First-principles data

At the GGA-PBEsol level, CdHgZn2Te2Se2 (#1) shows a conventional cell volume (8 atoms) of 223.3 Å³.
According to TPSS, thortveitite-type indium pyrosilicate has a conventional cell volume (Z = 2) of 270.0 Å³ and a volume per atom of 12.27 Å³.
At the r²SCAN+U level, Mg2FeTaO6 (#146) shows a conventional cell volume (hexagonal axes, 30 atoms) of 317.4 Å³.
At the LDA level, Ga4AlSb4As (I-4m2) shows a conventional cell volume (20 atoms) of 535.4 Å³ and a volume per atom of 26.77 Å³.
According to r²SCAN, BaPd2Al5 (#99) has a conventional cell volume (Z = 1) of 162.0 Å³ and a volume per atom of 20.25 Å³.
According to r²SCAN, AgPbAuO2 (#15) has a conventional cell volume (20 atoms) of 359.0 Å³.
According to GGA-PBEsol, Ag3AuHg2O8 (#2) has a conventional cell volume (14 atoms) of 179.3 Å³.
At the rigid-ion Morse (force field) level, gadolinium disilicate (Gd2Si2O7) (#14) shows a conventional cell volume (22 atoms) of 295.5 Å³.
At the r²SCAN level, RbBa2TaO5 (#71) shows a conventional cell volume of 320.0 Å³, a number of atoms in the cell of 18 and a volume per atom of 17.78 Å³.
According to LDA, Pb2ZnSeTe2 (I4/mmm) has a conventional cell volume (Z = 2) of 339.9 Å³.
At the PET-MAD-S 1.6 (machine-learned potential) level, W3Mo5 (P2/m) shows a conventional cell volume (8 atoms) of 127.1 Å³.
At the r²SCAN+rVV10 level, aluminium oxide hydroxide (AlO(OH)) (#31) shows a conventional cell volume of 56.00 Å³ and a number of formula units Z of 2.